* SiGe7 (space group P-4m2, No. 115): MACE-MPA-0 (machine-learned potential) minimum optical phonon frequency ω_min at the Γ point (imaginary modes negative) 75.23 cm-1
* Hf2ZrMoSe8 (space group C2/m): r2SCAN+rVV10 (remark: not the ground state) minimum optical phonon frequency ω_min at the Γ point (imaginary modes negative) 56.87 cm-1